Simulation summary

| Compound | Space group | System | Method | Remark | Result | experimental value |
|---|---|---|---|---|---|---|
| hexagonal Ba3ZnRu2O9 | P63/mmc | - | r2SCAN | - | rate of change of the band gap with pressure -6.1 meV/GPa; theoretical volumetric deformation potential of the energy gap 0.74 eV; theoretical rate of change of the minimum vertical gap with the natural logarithm of volume 0.74 eV; logarithmic volume derivative of the magnetic moment 0.24; modulus of hydrostatic compression 121 GPa | - |
| orthorhombic Y7Zn3 | Amm2 | - | r2SCAN | - | nearest-neighbour bond length d(Y–Zn) 2.98 Å; Y–Y nearest-neighbor distance 3.27 Å | - |
| chalcopyrite CuBSe2 | - | p-type transport | r2SCAN+SOC | - | thermopower S with 1e+18 carriers/cm³ at 300 K 421 μV K⁻¹; thermopower S with 1e+19 carriers/cm³ at 300 K 235 μV K⁻¹; thermopower S with 1e+20 carriers/cm³ at 300 K 115 μV K⁻¹; thermopower S with 1e+21 carriers/cm³ at 300 K 64 μV K⁻¹ | - |
| orthorhombic Zr3S4 | Cmmm | - | r2SCAN | - | G-modulus 52 GPa; Young's modulus of elasticity 133 GPa | - |
| cubic Sr7Cu44As23 | Fm-3m | - | r2SCAN | metallic, and in good metals electrons carry most of the heat | K/G 2.74; longitudinal elastic wave velocity (vl) 4.40 km/s; transverse sound velocity 2.18 km/s; average sound speed v_avg 2.45 km/s; TD 291 K; minimum lattice thermal conductivity 0.78 W/(m·K) | - |
| Fe2CoPtNi2 | P4mm | - | PBEsol | - | lowest q = 0 optical phonon frequency ν_opt (minus sign if imaginary) 79.20 cm^-1 | - |
| monoclinic Ba6P2N | P21/c | - | r2SCAN+rVV10 | - | average electron effective mass 1.30 m_0 | - |
| InxGa1−xP (x = 0.3125)–AlP heterointerface on In0.3125Ga0.6875P(001) | - | - | HSE06+SOC | - | electron barrier from In0.3125Ga0.6875P into AlP -0.610 eV; hole barrier from In0.3125Ga0.6875P into AlP 0.498 eV; theoretical Eg(In0.3125Ga0.6875P) 2.14 eV; theoretical Eg(AlP) 2.03 eV | - |
| orthorhombic Sr5O3 | Cmcm | - | r2SCAN | - | net magnetization 0.01 μ_B/atom | - |
| trigonal ScHf2C2 | P-3m1 | - | r2SCAN+D4 | - | compression modulus 142 GPa | - |
| rhombohedral MoV2S6 | R-3 | on the lattice of MoSn2S6 | r2SCAN+rVV10 | without LO-TO splitting | top zone-centre optical mode 298 cm^-1 | - |
| Ag2SiTe2Se | Cmc21 | - | r2SCAN+rVV10 and r2SCAN | - | 11 component of the elastic stiffness tensor in Voigt notation 60.7 GPa; 12 component of the elastic stiffness tensor in Voigt notation 43.2 GPa; 13 component of the elastic stiffness tensor in Voigt notation 37.2 GPa; 22 component of the elastic stiffness tensor in Voigt notation 70.1 GPa; 23 component of the elastic stiffness tensor in Voigt notation 37.7 GPa; 33 component of the elastic stiffness tensor in Voigt notation 77.1 GPa | - |
| Sr5YO6 | C2/m | - | r2SCAN | - | density ρ 5.25 g/cm3; E_compound − E_competing phases 59 meV/atom; E_coh 5.49 eV per atom; density of states at the Fermi level 0.16 per eV per atom | - |
| Zn2PaNpO8 | C2/m | - | r2SCAN shifted to the HSE06 gap | - | theoretical excess of the optical onset over the energy gap 0.14 eV; threshold energy for direct absorption of 10 per micrometer 3.63 eV; direct absorption coefficient at 589 nm 0.00 per μm; ideal solar cell efficiency for a 0.5 μm thick absorber with direct absorption only 8.6 % | - |
| orthorhombic LiAgCu2O2 | Ibam | - | r2SCAN | - | density of states effective mass for electrons 1.7 m_0; effective conduction band density of states (300 K) 5.4e+19 cm^-3; energy difference between the first and second conduction bands 0.04 eV; mh 1.4 m_0; hole DOS mass mdh 2.4 m_0; hole effective density of states (Nv) at 300 K 9.2e+19 cm^-3 | - |
| tetragonal HfCr4Al3 | P4/mmm | on the lattice of TaCr4Al3 | rVV10 | - | net magnetization 1.14 μ_B/atom | - |
| (20-3) monoclinic Pb2CdO2Cl2 surface | C2/m | outermost layer Cl, subsurface O | r2SCAN+rVV10 | - | isotropic part of the surface stress tensor (positive for tension) 0.2 N/m | - |
| cubic Cu2AgAu | Fm-3m | - | r2SCAN | - | interband contribution to ε2 at 3 eV 5.5; interband contribution to ε2 at 5 eV 3.8 | - |
| orthorhombic V3O5F | Pmn21 | - | r2SCAN | - | theoretical Eg (insulating spin channel) 3.26 eV | - |
| triclinic Ca8In3 | P-1 | - | r2SCAN | - | elongation of the equilibrium crystal habit 1.02; equilibrium crystal shape (ECS) flatness 1.066; dominant facet family's share of the equilibrium crystal shape (ECS) area 19 %; weighted surface energy of the Wulff shape 0.62 J/m2; E_f of a 5 nm nanoparticle -0.257 eV per atom; sphericity (Wulff construction) 0.93 | - |
| Ba2FePbO6 | Fm-3m | - | PBEsol+DMFT | not the ground state | highest long-lived on-site d-electron moment in the paramagnetic (PM) phase 3.494 μB; largest instantaneous d-shell moment m_inst 3.687 μB | - |
| orthorhombic WPd2Pt3 | Cmmm | - | r2SCAN | - | ΔEf -0.20 eV per atom | - |
| KLuGeS4 | P21 | - | HSE06 | - | theoretical minimum direct band gap 3.57 eV; theoretical band gap in the presence of spin-orbit coupling 3.51 eV | - |
| monoclinic CdSnSbP | Cc | Sn-on-Cd antisite defect, in the growth that favours it most | r2SCAN+rVV10 with HSE06 band edges | further charges may be stable | E_form at the VBM (q = +2) 0.10 eV; E_form at the VBM (q = +1) 0.67 eV | - |
| tetragonal BaCa2Mg | P4/mmm | - | r2SCAN | - | maximum ρλ over the transport axes 83.1 ×10⁻¹⁶ Ω m² | - |
| monoclinic MgCdTeS | Pm | +1.8% shear strain between [001] and [010] | r2SCAN | - | lowest q = 0 optical phonon frequency ν_opt (minus sign if imaginary) 26.11 cm^-1 | - |
| Zr6NiC4 | Cmcm | - | r2SCAN | - | interband contribution to ε2 at 0.5 eV 56; interband contribution to ε2 at 0.75 eV 46; interband contribution to ε2 at 1 eV 34; interband contribution to ε2 at 1.25 eV 24; interband contribution to ε2 at 1.5 eV 20; interband contribution to ε2 at 2 eV 13 | - |
| Ti3Os4Ge | Im-3m | (110) surface | r2SCAN | - | surface formation energy 2.77 J/m2 | - |
| Mg2Al2Se5 | P-3m1 | - | r2SCAN+SOC | - | intrinsic Seebeck coefficient at 900 K with DOS scattering -924 μV K⁻¹ | - |
| tetragonal PdAuBi | I4mm | - | HSE06 | - | theoretical energy band gap 0.00 eV | - |
| zinc-blende InAs | F-43m | (331) surface | r2SCAN+rVV10 | - | surface formation energy 0.89 J/m2 | InAs (F-43m): surface energy 0.43 J/m² (single crystal, (110) face, indentation) |
| rutile FeO2 | - | double counting: fixed, bands: pbesol, kelvin: 600 | PBEsol+DMFT at 600 K with a fixed double counting | - | smaller of the magnetic-ion shares of the valence and conduction band edge states in DMFT, taken as 0 when no gap exists or a wide band sets it 0.00 %; average long-lived magnetic moment of the Fe atoms from DMFT 1.71 μB | - |